Simulation summary

| compound | space group | system | method | remark | result |
|---|---|---|---|---|---|
| C54 RuAl2 | - | - | r²SCAN | - | mean Bader basin volume (Ru) 28.3 Å³; mean Bader basin volume (Al) 6.4 Å³ |
| boron monophosphide | R-3m | absolute temperature 600 K | r²SCAN | - | median free path (heat carriers) 99 nm; median speed (heat carriers) 6.2 km/s; median lifetime (heat carriers) 16 ps |
| Cd31NiSe32 | P-1 | - | r²SCAN | - | volume 22.9 Å³/atom |
| α-aluminum(III) oxide | - | zirconium-on-aluminum substitution, growth conditions giving the lowest defect formation energy | r²SCAN with HSE06 band edges | - | formation energy with Fermi level in mid gap 1.48 eV |
| Pa2O3Br4 | C2/m | - | r²SCAN+rVV10 | - | energy above hull 35 meV/atom; cohesive energy 5.81 eV/atom; density 6.71 g/cm³; formation energy with spin-orbit coupling -2.692 eV/atom |
| HfNbCu | P4/nmm | - | PET-MAD-S 1.6 (machine-learned potential) | - | shear modulus (Hill average) 45.95 GPa; Young's modulus (Hill average) 122.8 GPa; elastic constant C11 161.3 GPa; elastic constant C12 105.2 GPa; elastic constant C13 99.57 GPa; elastic constant C33 201.3 GPa |
| Cr6CoRh | P-4m2 | superlattice with 2/2 periodicity | MS0 | doubtful: the cell isn't fully relaxed | volume 11.9 Å³/atom |
| MnFe2Si | P4/mmm | - | GGA-PBEsol | - | density of states within about 0.4 eV of the Fermi level 0.929 states/eV per atom; spin polarisation near the Fermi level -22.79 %; largest spin moment on one atom 2.132 μB; magnetocrystalline anisotropy (positive for an easy axis) -0.092 meV/atom; magnetocrystalline anisotropy per volume (positive for an easy axis) -1.346 MJ/m³; orbital moment of the most magnetic element 0.017 μB |
| Pb2HoAl3O8 | Pn-3m | - | r²SCAN shifted to the HSE06 gap | - | onset of direct absorption at 10 per μm 5.07 eV; direct absorption at 589 nm 0.00 per μm; efficiency of an ideal solar cell 0.5 μm thick by direct absorption 0.0 % |
| La2MoN4 | P21/c | - | r²SCAN | - | electron density of states mass 2.3 m_e; effective density of conduction states at 300 K 8.8e+19 per cm³; distance to the next conduction band 0.01 eV; hole mass 1.7 m_e; hole density of states mass 2.1 m_e; effective density of valence states at 300 K 7.8e+19 per cm³ |
| C2H8Cl5Hg2N | P21/c | - | r²SCAN+rVV10 | - | electron effective mass 0.77 m_e |
| Hf4AuC2As | P-6m2 | - | r²SCAN-L | - | formation energy -0.92 eV/atom |
| BaSr2O3 | Fddd | - | diffusion Monte Carlo on cohesion (with LDA's fixed nodes) | - | cohesive energy by diffusion Monte Carlo 5.13 eV per atom |
| YMg11Pt | C2/m | - | r²SCAN | - | states at the Fermi level 0.49 per eV per atom |
| Tl2CoNp3O12 | C2/m | - | r²SCAN | - | distance to the next valence band of its spin 0.00 eV |
| SbSe2 | C2/m | atomically thin sheet, 4-layer | rVV10 | - | cleavage energy 0.51 J/m2 |
| Hf3C2N | P-3m1 | - | r²SCAN | - | resistivity times mean free path along worst axis 26.8 ×10⁻¹⁶ Ω m² |
| BaRuZn3 | Pm-3m | - | r²SCAN | - | field gradient Vzz (Ba) 0.00 ×10²¹ V/m²; field gradient Vzz (Ru) 0.00 ×10²¹ V/m²; field gradient Vzz (Zn) -9.75 ×10²¹ V/m²; field gradient's asymmetry (Zn) 0.00; quadrupole coupling size (Zn) 28.8 MHz; highest NQR line (Zn) 8.63 MHz |
| rock salt tin antimonide(110) surface | - | outermost layer a half layer of SnSb, subsurface SnSb | r²SCAN+rVV10 | - | surface energy 0.65 J/m2 |
| ZnCdSe (Zn fraction 0.375)/Zn0.125Cd0.1875Mg0.6875Se heterostructure, coherently strained to (001)-oriented InP | - | - | HSE06 + spin-orbit coupling | - | electron barrier from the first layer into the second 0.681 eV; hole barrier from the first layer into the second 0.555 eV; computed first layer's gap 1.62 eV; computed second layer's gap 2.85 eV |
| Hf4CN2 | C2/m | - | r²SCAN | metallic, and in good metals electrons carry most of the heat | bulk over shear modulus 1.62; longitudinal sound speed 5.52 km/s; transverse sound speed 3.22 km/s; mean sound speed 3.57 km/s; Debye temperature 445 K; minimum lattice thermal conductivity 1.2 W/(m K) |
| Co3Zn2 | R-3m | - | r²SCAN | metallic, and in good metals electrons carry most of the heat | bulk over shear modulus 2.38; longitudinal sound speed 5.39 km/s; transverse sound speed 2.80 km/s; mean sound speed 3.13 km/s; Debye temperature 410 K; minimum lattice thermal conductivity 1.2 W/(m K) |
| zinc monoselenide | - | nitrogen–vacancy defect pair (N_Se–V_Zn) | HSE | N_Se–v_Zn can rearrange into a lower defect; shallow levels aren't counted | lowest stable charge -3 e |
| Tb3NS3 | Pnma | - | r²SCAN | - | volume 21.2 Å³/atom |